Formula & Space group & Functional & Remark & Result \\
\hline
VNiAs (vanadium nickel arsenide) & P-62m, no. 189 & r²SCAN & metallic, and in good metals electrons carry most of the heat & electronic thermal conductivity by Wiedemann Franz at 300 K (PBEsol) 9.9 W/(m K); bulk over shear modulus 2.03; longitudinal sound speed 5.79 km/s; transverse sound speed 3.16 km/s; mean sound speed 3.52 km/s; Debye temperature 443 K; minimum lattice thermal conductivity 1.2 W/(m K) \\
Ba-Rh-Sn compound BaRh2Sn & R-3m, no. 166 & r²SCAN & metallic, and in good metals electrons carry most of the heat & electronic thermal conductivity by Wiedemann Franz at 300 K 19 W/(m K); bulk over shear modulus 2.29; longitudinal sound speed 3.67 km/s; transverse sound speed 1.93 km/s; mean sound speed 2.16 km/s; Debye temperature 219 K; minimum lattice thermal conductivity 0.49 W/(m K) \\
YZrN2 & P4/mmm & r²SCAN & metallic, and in good metals electrons carry most of the heat & electronic thermal conductivity by Wiedemann Franz at 300 K 39 W/(m K); bulk over shear modulus 1.38; longitudinal sound speed 8.02 km/s; transverse sound speed 4.87 km/s; mean sound speed 5.38 km/s; Debye temperature 678 K; minimum lattice thermal conductivity 1.8 W/(m K) \\
Hf-Rh-Au compound Hf4RhAu & P4/mmm, no. 123 & r²SCAN & metallic, and in good metals electrons carry most of the heat & electronic thermal conductivity by Wiedemann Franz at 300 K 30 W/(m K); bulk over shear modulus 2.36; longitudinal sound speed 4.03 km/s; transverse sound speed 2.10 km/s; mean sound speed 2.35 km/s; Debye temperature 260 K; minimum lattice thermal conductivity 0.63 W/(m K) \\